Calculated properties

r2SCAN meta-GGA gives trigonal Hf2NbC3 (P-3m1) a resistivity times mean free path along worst axis of 15.3 ×10⁻¹⁶ Ω m².
r2SCAN meta-GGA predicts that orthorhombic NbPSe (Immm) has a resistivity times mean free path along worst axis of 40.2 ×10⁻¹⁶ Ω m².
r2SCAN meta-GGA gives ZrTiCuZn (Pma2) a resistivity times mean free path along worst axis of 30.0 ×10⁻¹⁶ Ω m² and a spin polarisation of current of -11 %.
r2SCAN meta-GGA predicts that Zr4Co2In3Ga2 (P2/m) has a resistivity times mean free path along worst axis of 64.2 ×10⁻¹⁶ Ω m².
r2SCAN meta-GGA predicts that trigonal LiBaCu2P2 (P-3m1) has a resistivity times mean free path along worst axis of 24.7 ×10⁻¹⁶ Ω m².
r2SCAN meta-GGA gives orthorhombic Gd2ReB6 (Pbam) a resistivity times mean free path along worst axis of 68.3 ×10⁻¹⁶ Ω m² and a spin polarisation of current of 16 %.
r2SCAN meta-GGA predicts that La2Mg3Co2 (C2/m) has a resistivity times mean free path along worst axis of 41.7 ×10⁻¹⁶ Ω m².
r2SCAN meta-GGA predicts that rhombohedral SrAu6Ge (R-3m) has a resistivity times mean free path along worst axis of 26.5 ×10⁻¹⁶ Ω m².
r2SCAN meta-GGA predicts that tetragonal Ta3Mn2Rh (P4/mmm) has a resistivity times mean free path along worst axis of 35.0 ×10⁻¹⁶ Ω m².
r2SCAN meta-GGA gives CrMn3N (Pmn21) a resistivity times mean free path along worst axis of 27.3 ×10⁻¹⁶ Ω m² and a spin polarisation of current of 16 %.
r2SCAN meta-GGA gives monoclinic NiPt3B2 (C2/m) a resistivity times mean free path along worst axis of 12.7 ×10⁻¹⁶ Ω m².
r2SCAN meta-GGA gives orthorhombic Mn14FeGa (Cmmm) a resistivity times mean free path along worst axis of 19.0 ×10⁻¹⁶ Ω m² and a spin polarisation of current of 15 %.